Crystal, Space group, Functional, Result
Ga4P2AsSb, I-4, PET-OMat-S (machine-learned potential), unit cell volume 378.0 Å³; number of formula units Z 2
monoclinic Sr8AgZn2, Cm, r²SCAN, unit cell volume 948.4 Å³; number of atoms in the cell 22; volume per atom 43.11 Å³
orthorhombic Sr(OCN)2, Fdd2, r2SCAN+rVV10, unit cell volume (Z = 8) 805.3 Å³
cubic RbLiSO4 (lithium rubidium sulphate), F-43m, HSE, unit cell volume 457.0 Å³; number of formula units Z 4
cubic AgInC4N4, P-43m, vdW-DF3-opt2, unit cell volume 259.2 Å³; number of atoms in the cell 10
orthorhombic NaVWO6, Ima2, r²SCAN, unit cell volume 515.5 Å³; number of formula units Z 4
Cd4OSe2S, Pc, GGA-PBEsol, unit cell volume (16 atoms) 381.7 Å³
monoclinic Ir2SbAsS2, P21, PET-OMat-S (machine-learned potential), unit cell volume 214.3 Å³; number of atoms in the cell 12; volume per atom 17.86 Å³
rock-salt lanthanum mononitride, Fm-3m, GGA-PBEsol, unit cell volume (8 atoms) 144.7 Å³
karrooite (magnesium dititanate), -, rigid-ion Morse (force field), unit cell volume (32 atoms) 372.8 Å³
tetragonal ordered Mg2Hf0.25Zr0.75Pb, I4/mmm, r²SCAN, unit cell volume (32 atoms) 702.0 Å³
cubic Cr7Ge, Pm-3, BEEF-vdW, unit cell volume (8 atoms) 95.35 Å³